Calculated properties

At the GGA-PBEsol level, orthorhombic Mn₂Ba₃O₇ (#44) shows a net moment of 0.50 μB/atom. At the r²SCAN level, orthorhombic Sn₄Ag₄Sr₃ (#71) shows a width of hyperbolic range of 0.00 eV and a mean interband ε2 from 800 to 2500 nm of 25.